1. C10H12La2O16 (space group P21/c, No. 14), nitrogen atom occupying an oxygen lattice site, at (0.03, 0.7, 0.1) on a 4e lattice site: r2SCAN+rVV10 with HSE06 band edges (+/0) donor level above the valence band 2.42 eV, (+/0) donor level below the conduction band 3.11 eV, (0/−) acceptor level above the valence band 3.35 eV, (0/−) acceptor level below the conduction band 2.18 eV
2. CuAu-ordered GaAlAs2 (space group P-4m2), As vacancy: DD-RSH-CAM (remark: further charges may be stable) (3+/+) transition level above the valence band 0.28 eV, (3+/+) transition level below the conduction band 1.74 eV, (+/0) donor level above the valence band 1.19 eV, (+/0) donor level below the conduction band 0.83 eV, (0/−) acceptor level above the valence band 1.23 eV, (0/−) acceptor level below the conduction band 0.79 eV
3. Ba2MgGa2P4 (space group C2/m, No. 12), carbon atom occupying a phosphorus lattice site, Wyckoff 4i, at 0.21 0 0.18 in direct coordinates: r2SCAN with HSE06 band edges (+/−) transition level above the valence band 0.53 eV, (+/−) transition level below the conduction band 0.38 eV
4. low quartz (silicon(IV) oxide), carbon-potassium pair (C_O–K_i): r²SCAN (+/0) donor level above the valence band 2.60 eV, (0/−) acceptor level above the valence band 3.39 eV
5. wurtz-stannite Cu2CdSiS4, nickel atom occupying a copper lattice site: HSE (+/0) donor level above the valence band 0.51 eV, (+/0) donor level below the conduction band 1.82 eV
6. Ba3InSe4Br (space group I4/mcm, No. 140), bromine vacancy defect: HSE (+/−) transition level above the valence band 2.05 eV, (+/−) transition level below the conduction band 1.10 eV
7. Ca3Al2Si3O12 (space group Ia-3d, No. 230), calcium vacancy defect: HSE (remark: further charges may be stable) (−/2−) double acceptor level above the valence band 1.62 eV, (−/2−) double acceptor level below the conduction band 5.44 eV
8. Cu2HgSiS4 (space group Pmn21), La on Hg's site: r2SCAN with HSE06 band edges (remark: further charges may be stable) (+/−) transition level above the valence band 1.52 eV, (+/−) transition level below the conduction band 0.12 eV
9. monoclinic zirconium(IV) oxide (space group P21/c, No. 14), chlorine-oxygen pair (Cl_O–O_i): HSE (remark: Cl_O–O_i(+3) has rearranged away from the named sites) (3+/+) transition level above the valence band 1.08 eV, (3+/+) transition level below the conduction band 4.13 eV
10. ZnIn2TeSe3 (space group P1, No. 1), selenium vacancy defect, crystallographic site 1a located at 0.65, 0.62, 0.75: DD-RSH-CAM (remark: further charges may be stable) (2+/0) transition level above the valence band 0.56 eV, (2+/0) transition level below the conduction band 1.42 eV
11. Sn(SO3)2 (stannic sulfite) (space group P21/c, No. 14), nitrogen atom occupying an oxygen lattice site, at (0.37, 0.65, 0.58) on a 4e lattice site: HSE (+/0) donor level above the valence band 1.40 eV, (+/0) donor level below the conduction band 2.98 eV, (0/−) acceptor level above the valence band 2.09 eV, (0/−) acceptor level below the conduction band 2.29 eV
12. Ba3(BO3)P (space group P63/mmc), Ba vacancy, site 4f at 1/3 2/3 0.6: DD-RSH-CAM (−/2−) double acceptor level above the valence band 0.60 eV, (−/2−) double acceptor level below the conduction band 2.28 eV
13. cryolite-type sodium hexafluoroscandate, scandium self-interstitial: r2SCAN with HSE06 band edges (+/0) donor level above the valence band 7.88 eV, (+/0) donor level below the conduction band 1.45 eV
14. ZrGe2O6 (space group C2/c, No. 15), aluminum atom occupying a zirconium lattice site: HSE (+/0) donor level above the valence band 1.31 eV, (+/0) donor level below the conduction band 4.74 eV, (0/−) acceptor level above the valence band 1.48 eV, (0/−) acceptor level below the conduction band 4.57 eV
15. Mg2Pt3O8 (space group C2/m, No. 12), platinum vacancy defect, crystallographic site 2a located at 0, 0, 0: HSE (remark: further charges may be stable) (0/−) acceptor level above the valence band 0.69 eV, (0/−) acceptor level below the conduction band 2.35 eV, (−/2−) double acceptor level above the valence band 0.85 eV, (−/2−) double acceptor level below the conduction band 2.19 eV, (2−/3−) triple acceptor level above the valence band 2.32 eV, (2−/3−) triple acceptor level below the conduction band 0.72 eV
16. Na2Li(NH2)3 (space group P42/m, No. 84), magnesium atom occupying a sodium lattice site, Wyck. 2f, x/a = 0.5, y/b = 0.5, z/c = 0.25: HSE (+/0) donor level above the valence band 3.96 eV, (+/0) donor level below the conduction band 0.03 eV
17. Mg3MoN4 (space group Pmn21, No. 31), molybdenum-on-magnesium antisite, Wyckoff site 4b, x = 0.25, y = 0.33, z = 0.5: HSE (+/0) donor level above the valence band 3.01 eV, (+/0) donor level below the conduction band 1.24 eV, (0/−) acceptor level above the valence band 3.87 eV, (0/−) acceptor level below the conduction band 0.38 eV
18. Ca4Nb2O9 (space group P21/c), La on Ca's site, site 4e at 0.29 0.5 0.77: r2SCAN with HSE06 band edges (remark: further charges may be stable) (+/0) donor level above the valence band 4.32 eV, (+/0) donor level below the conduction band 0.63 eV
19. rhombohedral lanthanum gallium oxide, chlorine atom occupying an oxygen lattice site: r2SCAN with HSE06 band edges (+/0) donor level above the valence band 5.46 eV, (+/0) donor level below the conduction band 0.01 eV
20. B3 aluminium antimonide, titanium atom occupying an aluminum lattice site: HSE (+/0) donor level above the valence band 0.15 eV, (+/0) donor level below the conduction band 1.61 eV, (0/−) acceptor level above the valence band 1.01 eV, (0/−) acceptor level below the conduction band 0.75 eV
21. Ag2In2Te3S (space group C2), In vacancy: HSE (+/−) transition level above the valence band 0.19 eV, (+/−) transition level below the conduction band 0.87 eV
22. HfZr3O8 (space group P1, No. 1), fluorine atom occupying an oxygen lattice site, crystallographic site 1a located at 0.34, 0.36, 0.4: r2SCAN with HSE06 band edges (+/0) donor level above the valence band 4.93 eV, (+/0) donor level below the conduction band 0.61 eV
23. TbSF (space group P4/nmm, No. 129), fluorine-on-sulfur antisite: r2SCAN with HSE06 band edges (remark: 4f levels left out) (+/0) donor level above the valence band 2.15 eV, (+/0) donor level below the conduction band 0.02 eV
24. LaNbO4 (space group I41/a), Mg on La's site: r2SCAN with HSE06 band edges (2+/+) double donor level above the valence band 1.05 eV, (2+/+) double donor level below the conduction band 4.72 eV, (+/−) transition level above the valence band 1.17 eV, (+/−) transition level below the conduction band 4.61 eV